r2SCAN predicts that tetragonal Sr2MnRh4Sn3 in P-4m2 has a volume of the unit cell (Z = 1) of 215.2 Å³.
PET-MAD-S 1.6+D3(BJ) (machine-learned potential) gives orthorhombic AlPO4 in Cmmm a unit cell volume (Z = 2) of 95.57 Å³ and a volume per atom of 7.964 Å³.
HSE06 predicts that orthorhombic Ca2CoPtN2 in Pmmm has a conventional cell volume (Z = 1) of 93.45 Å³ and a volume per atom of 15.58 Å³.
SevenNet-l3i5 (machine-learned potential) predicts that rhombohedral TlBiTe2 in R-3m has a unit cell volume (hexagonal axes) of 435.8 Å³ and a number of atoms in the cell of 12.
r2SCAN gives orthorhombic CoPt in Cmcm a volume of the conventional unit cell of 106.6 Å³ and a number of atoms in the cell of 8.
r2SCAN+rVV10 gives Ni2CuAl6 in Immm a unit-cell volume (18 atoms) of 272.3 Å³.
r2SCAN predicts that monoclinic AgCdInS3 in P21 has a cell volume V (24 atoms) of 597.6 Å³.
r2SCAN+rVV10 gives hexagonal Ta2Se in P63/mmc a unit cell volume (6 atoms) of 109.3 Å³.
PBEsol gives rhombohedral CdZrO3 in R32 a cell volume V (hexagonal axes, 30 atoms) of 396.6 Å³.
r2SCAN predicts that tetragonal Sr2InGa2 in P4/mbm has a cell volume V of 282.5 Å³ and a number of formula units Z of 2.
PBEsol predicts that orthorhombic YScSi3N4O3 in Cmm2 has a unit-cell volume of 540.8 Å³ and a number of atoms in the cell of 48.
PET-OMAD-S (machine-learned potential) predicts that monoclinic Cd2HgAsI3 in Pm has a volume of the conventional unit cell (Z = 1) of 260.9 Å³.